compound, space group, system, functional, remark, RPBE dissociative adsorption energy of N2 (adjacent fragments) [eV]
SmCo2P2, I4/mmm, (001) surface, RPBE, "on (001), nearest to P", -0.70